| crystal | symmetry | case | method | remark | result |
|---|---|---|---|---|---|
| Ga3AlN3As | Pm | substitutional Sn on the Ga site (site 4 of 6), 1 out of 12 | DFT (r2SCAN) | - | substitution energy E_sub 1.21 eV |
| Zn3Mo2O9 | P21/m | substitutional As on the Mo site (site 2 of 2), 1 out of 4 | DFT-PBEsol | - | substitution energy E_sub 4.49 eV |
| Ba2MgPt3Ge4 | P-4m2 | - | DFT (r2SCAN) | - | Mg quadrupolar coupling constant CQ (absolute value) 0.802 MHz; Mg NQR frequency ν_NQR (highest line) 0.240 MHz |
| Lu5Co4Cu | P4/mmm | - | DFT-PBEsol | - | density of states within about 0.2 eV of the Fermi energy 0.587 states/eV per atom; spin polarization P close to the Fermi level 1.93 %; max. atomic spin moment ms 0.430 Bohr magnetons |
| RbTmMo2O8 | C2/c | - | hybrid DFT (HSE06) | 4f levels left out | calculated minimum direct band gap 4.57 eV |
| P-3m1 Ti2O(01-11) on P-3m1 SrMg2N2(10-11) | - | - | r2SCAN+rVV10 with HSE06 band edges | this method failed a lab check: a barrier's change between two metals on one substrate | n-type Schottky barrier 1.45 eV; p-type Schottky barrier 1.50 eV |
| GaAlN2 | Pmmn | - | DFT (r2SCAN) | - | a 2.922 angstrom; unit-cell parameter b 4.128 angstrom; c 5.855 angstrom; crystallographic density Dx 5.865 g/cm³; average distance from each atom to its closest neighbor 2.037 angstrom; minimum first-shell distance around Al 2.019 angstrom |
| ZnTe(110)/InGaSb2(112) [zincblende (110)] | - | - | r2SCAN+rVV10 | not checked against measurements | Ev(ZnTe) - Ev(InGaSb2) -0.65 eV; Ec(ZnTe) - Ec(InGaSb2) 1.08 eV |
| Nb2Pd3Ag | P4mm | - | SevenNet-0 (machine-learned potential) | without LO-TO splitting | maximum zone-center phonon frequency (no LO-TO splitting) 192 1/cm |
| Ba2Sb2O5 | Pnma | - | diffusion Monte Carlo on cohesion (with LDA's fixed nodes, against r2SCAN) | - | change in cohesive energy on going from DFT to diffusion QMC -0.08 eV/atom |
| HfWS4 | P21 | - | DFT-PBEsol | - | volume per atom 17.3 A^3/atom |
| ScTi3Sn2N2 | P3m1 | - | DFT (r2SCAN) | - | number of electrons in occupied 3d states per Sc atom 1.8; centroid of the occupied Sc 3d PDOS (EF = 0) -2.92 eV; number of electrons in occupied 3d states per Ti atom 2.8; centroid of the occupied Ti 3d PDOS (EF = 0) -2.60 eV; number of electrons in occupied 5s states per Sn atom 1.4; centroid of the occupied Sn 5s PDOS (EF = 0) -7.89 eV |